Simulation summary

compound & symmetry & system & method & remark & antisite pair formation energy (nearby sites) [eV] \\
\hline
ScGe2 (scandium digermanide) & Cmcm, #63 & Ge_Sc + Sc_Ge antisite pair, charge: 0 & r²SCAN & - & 2.65 \\
Nb4O15Sr5 & P-3c1, #165 & Nb_Sr + Sr_Nb antisite pair, charge: 0 & r²SCAN & - & 3.30 \\
La2Rh7 & R-3m, #166 & La_Rh + Rh_La antisite pair, charge: 0 & r²SCAN & - & 2.19 \\
cubic indium sesquioxide & - & In_O + O_In antisite pair, charge: 0 & r²SCAN & ends as another defect, in which an exchanged atom lies far from the site that it was given & 12.44 \\
CoB (cobalt monoboride) & Pnma, #62 & B_Co + Co_B antisite pair, charge: 0 & r²SCAN & - & 5.18 \\
Cd2GeP4Sn & I-4, #82 & Ge_Sn + Sn_Ge antisite pair, charge: 0 & r²SCAN & - & 0.09 \\